According to MACE-MPA-0 (machine-learned potential), PtP2 (space group C2/c) has a unit-cell volume (12 atoms) of 203.8 Å³ and a volume per atom of 16.98 Å³.
At the r²SCAN+rVV10 level, C8H8Cl2N4Zn (space group Ccce) shows a unit-cell volume of 1063 Å³, a number of atoms in the cell of 92 and a volume per atom of 11.55 Å³.
At the PET-OMat-S (machine-learned potential) level, La5TiSe4 (space group I4/m) shows a unit-cell volume of 583.0 Å³ and a number of formula units Z of 2.
At the EAM (force field) level, Ag2AuCu5 (space group Cmmm) (remark: doubtful: it relaxed to a cell whose proportions differ from the given one's by over 8%) shows a unit-cell volume of 225.5 Å³ and a number of atoms in the cell of 16.
At the PBEsol+D3(BJ) level, zinc-blende MgSe (space group F-43m) shows a unit-cell volume (Z = 4) of 202.5 Å³ and a volume per atom of 25.32 Å³.
At the PBE level, Y3Cr3Co5Sn4 (space group P6_3mc) shows a unit-cell volume (Z = 2) of 533.1 Å³.
At the HSE06+D3(BJ) level, In2Sb2SeSTe4 (space group P2/m) shows a unit-cell volume of 274.2 Å³ and a number of formula units Z of 1.
According to PBEsol, Zr4C2NO (space group Imma) has a unit-cell volume (32 atoms) of 393.2 Å³.
At the r²SCAN level, Zr4MoGe3 (space group I4/mcm) shows a unit-cell volume of 591.0 Å³ and a number of atoms in the cell of 32.
At the PET-OMat-S (machine-learned potential) level, La4SiSeS2 (space group P2/m) shows a unit-cell volume of 219.9 Å³ and a number of atoms in the cell of 8.
According to PBE, RbCaSb (space group P4/nmm) has a unit-cell volume (6 atoms) of 250.1 Å³.
According to PBEsol, PrIrPt (space group Imma) has a unit-cell volume (12 atoms) of 217.5 Å³.
According to r²SCANh, Tb2MgTiO6 (space group P2_1/c) has a unit-cell volume of 225.2 Å³ and a number of atoms in the cell of 20.
At the PBE level, ZrNb2B4 (space group Immm) shows a unit-cell volume (14 atoms) of 153.3 Å³.
According to MACE-MPA-0 (machine-learned potential), CaRu2ZrO6 (space group R32) has a unit-cell volume (hexagonal axes, 30 atoms) of 338.4 Å³ and a volume per atom of 11.28 Å³.
At the HSE06 level, Sc2Ni8AlIn (space group Immm) shows a unit-cell volume of 329.3 Å³ and a number of atoms in the cell of 24.
At the optB86b-vdW level, InAl7 (space group P4/mmm) shows a unit-cell volume (8 atoms) of 142.0 Å³ and a volume per atom of 17.75 Å³.
At the PBE level, Sc3CdC (space group Pm-3m) shows a unit-cell volume (5 atoms) of 95.38 Å³.
At the r²SCAN level, platinum manganese (space group Pmma) shows a unit-cell volume of 59.28 Å³ and a number of atoms in the cell of 4.
According to BEEF-vdW, sulvanite copper niobium selenide (space group P-43m) has a unit-cell volume of 192.3 Å³ and a number of atoms in the cell of 8.
At the PET-OMat-S (machine-learned potential) level, YCo3 (space group R-3m) shows a unit-cell volume (hexagonal axes) of 516.5 Å³ and a number of atoms in the cell of 36.
At the PET-OMAD-S (machine-learned potential) level, Zr5Zn2C3 (space group R-3m) shows a unit-cell volume (hexagonal axes, 30 atoms) of 474.5 Å³.
At the vdW-DF-cx level, CoNiSn8 (space group C222) shows a unit-cell volume (Z = 2) of 452.7 Å³ and a volume per atom of 22.64 Å³.
According to PBEsol, YMoSn (space group P4/nmm) has a unit-cell volume of 130.9 Å³ and a number of atoms in the cell of 6.